DFT results

- YPd2Ga (Pnma, orthorhombic): r2SCAN (remark: metallic, and in good metals electrons carry most of the heat) ratio of bulk to shear moduli (K/G) 3.43, longitudinal wave velocity 4.41 km s⁻¹, shear-wave speed c_s 2.02 km s⁻¹, Debye sound velocity v_D 2.28 km s⁻¹, T_Debye 258 K, minimum lattice contribution to the thermal conductivity 0.68 W/mK
- BaMg2InSi (I4mm): r2SCAN (remark: metallic, and in good metals electrons carry most of the heat) ratio of bulk to shear moduli (K/G) 1.29, longitudinal wave velocity 4.71 km s⁻¹, shear-wave speed c_s 2.91 km s⁻¹, Debye sound velocity v_D 3.21 km s⁻¹, T_Debye 319 K, minimum lattice contribution to the thermal conductivity 0.65 W/mK
- ZrPt2Zn3 (P6/mmm): r2SCAN (remark: metallic, and in good metals electrons carry most of the heat) ratio of bulk to shear moduli (K/G) 2.53, longitudinal wave velocity 4.66 km s⁻¹, shear-wave speed c_s 2.37 km s⁻¹, Debye sound velocity v_D 2.66 km s⁻¹, T_Debye 314 K, minimum lattice contribution to the thermal conductivity 0.82 W/mK
- Ta2Ir2AlSb (I-42d): r2SCAN ratio of bulk to shear moduli (K/G) 2.28, longitudinal wave velocity 4.92 km s⁻¹, shear-wave speed c_s 2.59 km s⁻¹, Debye sound velocity v_D 2.89 km s⁻¹, T_Debye 323 K, minimum lattice contribution to the thermal conductivity 0.79 W/mK
- V5O4(BO3)2 (P2_12_12, orthorhombic): r2SCAN+U ratio of bulk to shear moduli (K/G) 2.43, longitudinal wave velocity 7.45 km s⁻¹, shear-wave speed c_s 3.84 km s⁻¹, Debye sound velocity v_D 4.30 km s⁻¹, T_Debye 591 K, minimum lattice contribution to the thermal conductivity 1.8 W/mK
- La2In3Si2 (C2/m, monoclinic): r2SCAN (remark: metallic, and in good metals electrons carry most of the heat) ratio of bulk to shear moduli (K/G) 1.54, longitudinal wave velocity 4.26 km s⁻¹, shear-wave speed c_s 2.51 km s⁻¹, Debye sound velocity v_D 2.78 km s⁻¹, T_Debye 284 K, minimum lattice contribution to the thermal conductivity 0.61 W/mK
- Fe3Co2 (I4/mmm): r2SCAN (remark: metallic, and in good metals electrons carry most of the heat) ratio of bulk to shear moduli (K/G) 1.83, longitudinal wave velocity 6.42 km s⁻¹, shear-wave speed c_s 3.61 km s⁻¹, Debye sound velocity v_D 4.01 km s⁻¹, T_Debye 529 K, minimum lattice contribution to the thermal conductivity 1.5 W/mK
- Ba2Mg3Ga2 (C2/m): r2SCAN (remark: metallic, and in good metals electrons carry most of the heat) ratio of bulk to shear moduli (K/G) 2.23, longitudinal wave velocity 3.50 km s⁻¹, shear-wave speed c_s 1.85 km s⁻¹, Debye sound velocity v_D 2.07 km s⁻¹, T_Debye 198 K, minimum lattice contribution to the thermal conductivity 0.41 W/mK
- CoSeO3·H2O (P2_1/c, monoclinic): r2SCAN+U+rVV10 ratio of bulk to shear moduli (K/G) 1.49, longitudinal wave velocity 4.13 km s⁻¹, shear-wave speed c_s 2.46 km s⁻¹, Debye sound velocity v_D 2.72 km s⁻¹, T_Debye 367 K, minimum lattice contribution to the thermal conductivity 1.0 W/mK
- BaMg2Zn2Ge2 (R-3m): r2SCAN (remark: metallic, and in good metals electrons carry most of the heat) ratio of bulk to shear moduli (K/G) 1.84, longitudinal wave velocity 4.11 km s⁻¹, shear-wave speed c_s 2.31 km s⁻¹, Debye sound velocity v_D 2.57 km s⁻¹, T_Debye 274 K, minimum lattice contribution to the thermal conductivity 0.62 W/mK
- Pd9AgZn2 (P4/mmm, tetragonal): r2SCAN (remark: metallic, and in good metals electrons carry most of the heat) ratio of bulk to shear moduli (K/G) 4.14, longitudinal wave velocity 4.44 km s⁻¹, shear-wave speed c_s 1.90 km s⁻¹, Debye sound velocity v_D 2.14 km s⁻¹, T_Debye 260 K, minimum lattice contribution to the thermal conductivity 0.76 W/mK
- C13H9N3O2 (P2_1, monoclinic): r2SCAN+rVV10 ratio of bulk to shear moduli (K/G) 1.89, longitudinal wave velocity 3.72 km s⁻¹, shear-wave speed c_s 2.08 km s⁻¹, Debye sound velocity v_D 2.31 km s⁻¹, T_Debye 326 K, minimum lattice contribution to the thermal conductivity 0.98 W/mK
- NiN2Se2 (C2/m, monoclinic): r2SCAN+rVV10 ratio of bulk to shear moduli (K/G) 1.65, longitudinal wave velocity 3.12 km s⁻¹, shear-wave speed c_s 1.81 km s⁻¹, Debye sound velocity v_D 2.01 km s⁻¹, T_Debye 220 K, minimum lattice contribution to the thermal conductivity 0.51 W/mK
- La2CuAu (Pmn2_1, orthorhombic): r2SCAN (remark: metallic, and in good metals electrons carry most of the heat) ratio of bulk to shear moduli (K/G) 3.80, longitudinal wave velocity 3.16 km s⁻¹, shear-wave speed c_s 1.39 km s⁻¹, Debye sound velocity v_D 1.57 km s⁻¹, T_Debye 157 K, minimum lattice contribution to the thermal conductivity 0.37 W/mK
- Y3NiGa5 (P-62m, hexagonal): r2SCAN (remark: metallic, and in good metals electrons carry most of the heat) ratio of bulk to shear moduli (K/G) 1.40, longitudinal wave velocity 5.22 km s⁻¹, shear-wave speed c_s 3.16 km s⁻¹, Debye sound velocity v_D 3.49 km s⁻¹, T_Debye 389 K, minimum lattice contribution to the thermal conductivity 0.90 W/mK
- Sr2AuTe (Cmcm): r2SCAN+rVV10 (remark: metallic, and in good metals electrons carry most of the heat) ratio of bulk to shear moduli (K/G) 1.96, longitudinal wave velocity 3.12 km s⁻¹, shear-wave speed c_s 1.72 km s⁻¹, Debye sound velocity v_D 1.92 km s⁻¹, T_Debye 177 K, minimum lattice contribution to the thermal conductivity 0.35 W/mK
- W8Mn (I4/mmm, tetragonal): r2SCAN (remark: metallic, and in good metals electrons carry most of the heat) ratio of bulk to shear moduli (K/G) 2.15, longitudinal wave velocity 5.04 km s⁻¹, shear-wave speed c_s 2.70 km s⁻¹, Debye sound velocity v_D 3.02 km s⁻¹, T_Debye 359 K, minimum lattice contribution to the thermal conductivity 0.93 W/mK
- YMgGa4 (P-6m2, hexagonal): r2SCAN (remark: metallic, and in good metals electrons carry most of the heat) ratio of bulk to shear moduli (K/G) 2.25, longitudinal wave velocity 4.37 km s⁻¹, shear-wave speed c_s 2.31 km s⁻¹, Debye sound velocity v_D 2.58 km s⁻¹, T_Debye 288 K, minimum lattice contribution to the thermal conductivity 0.70 W/mK
- Sr2Pd6P (C2/m): r2SCAN (remark: metallic, and in good metals electrons carry most of the heat) ratio of bulk to shear moduli (K/G) 3.54, longitudinal wave velocity 4.11 km s⁻¹, shear-wave speed c_s 1.86 km s⁻¹, Debye sound velocity v_D 2.10 km s⁻¹, T_Debye 236 K, minimum lattice contribution to the thermal conductivity 0.62 W/mK
- MoN2F5 (Immm, orthorhombic): r2SCAN+U+rVV10 ratio of bulk to shear moduli (K/G) 1.73, longitudinal wave velocity 3.36 km s⁻¹, shear-wave speed c_s 1.92 km s⁻¹, Debye sound velocity v_D 2.14 km s⁻¹, T_Debye 252 K, minimum lattice contribution to the thermal conductivity 0.63 W/mK
- Zr2RhZn3 (R-3m, rhombohedral): r2SCAN (remark: metallic, and in good metals electrons carry most of the heat) ratio of bulk to shear moduli (K/G) 2.25, longitudinal wave velocity 5.13 km s⁻¹, shear-wave speed c_s 2.71 km s⁻¹, Debye sound velocity v_D 3.03 km s⁻¹, T_Debye 356 K, minimum lattice contribution to the thermal conductivity 0.91 W/mK
- Ba2MgPt2In3 (Cm): r2SCAN (remark: metallic, and in good metals electrons carry most of the heat) ratio of bulk to shear moduli (K/G) 1.91, longitudinal wave velocity 3.12 km s⁻¹, shear-wave speed c_s 1.73 km s⁻¹, Debye sound velocity v_D 1.93 km s⁻¹, T_Debye 192 K, minimum lattice contribution to the thermal conductivity 0.41 W/mK
- Cs2Se2O5 (Cm): r2SCAN+rVV10 ratio of bulk to shear moduli (K/G) 2.07, longitudinal wave velocity 3.01 km s⁻¹, shear-wave speed c_s 1.63 km s⁻¹, Debye sound velocity v_D 1.82 km s⁻¹, T_Debye 197 K, minimum lattice contribution to the thermal conductivity 0.46 W/mK
- Sr2PdSn (Amm2): r2SCAN (remark: metallic, and in good metals electrons carry most of the heat) ratio of bulk to shear moduli (K/G) 3.01, longitudinal wave velocity 3.14 km s⁻¹, shear-wave speed c_s 1.51 km s⁻¹, Debye sound velocity v_D 1.69 km s⁻¹, T_Debye 158 K, minimum lattice contribution to the thermal conductivity 0.34 W/mK